| compound | space group | functional | conventional cell volume [Å³] | number of atoms in the cell |
|---|---|---|---|---|
| F6NaPdV | P31c, #159 | PBE+U | 239.9 | 18 |